[r2SCAN+rVV10] K2InBiO (space group #11): conventional cell volume = 295.9 Å³, number of formula units Z = 2, volume per atom = 29.59 Å³
[r²SCAN] Mo2Sn3Pb (space group #42): conventional cell volume = 510.3 Å³, number of formula units Z = 4
[PBEsol] Ba6Au3AsP2 (space group #71): conventional cell volume = 702.6 Å³, number of formula units Z = 2
[r2SCAN+rVV10] C4H7N3O2 (space group #14): conventional cell volume (Z = 4) = 531.2 Å³
[LDA] NiO (space group #166): conventional cell volume (hexagonal axes, 6 atoms) = 50.37 Å³
[PET-OMat-S (machine-learned potential)] Cr6SnSi (space group #143): conventional cell volume = 302.2 Å³, number of formula units Z = 3
[r2SCAN+rVV10] Pt2Si (space group #139): conventional cell volume (Z = 2) = 91.80 Å³
[PBEsol] BaGe2 (space group #212): conventional cell volume (12 atoms) = 325.1 Å³
[HSE06+D3] (NSF3)15(NSeF3) (space group #8): conventional cell volume = 2520 Å³, number of formula units Z = 2
[r²SCAN] Mn3Ir (space group #139): conventional cell volume = 222.7 Å³, number of formula units Z = 4
[EAM (force field)] Co2Ag2Cu (space group #160): conventional cell volume (hexagonal axes, 15 atoms) = 209.2 Å³, volume per atom = 13.94 Å³
[r2SCAN+rVV10] Cu2ZnGeSe2S2 (space group #5): conventional cell volume (16 atoms) = 317.0 Å³